Computed values

PBEsol predicts that Zn4S3Te (P3m1) has a unit cell volume of 170.3 Å³, a number of formula units Z of 1 and a volume per atom of 21.28 Å³.